## K2PtICl3 in Amm2
HSE06 hybrid DFT results
computed smallest valence-to-conduction band separation at the same k-point: 2.33 eV
computed fundamental gap including spin–orbit effects: 2.27 eV
computed direct band gap with SOC: 2.27 eV

## ScInTeSe in R3m, No. 160
HSE06 hybrid DFT results
computed smallest valence-to-conduction band separation at the same k-point: 1.41 eV
computed fundamental gap including spin–orbit effects: 0.13 eV
computed direct band gap with SOC: 1.31 eV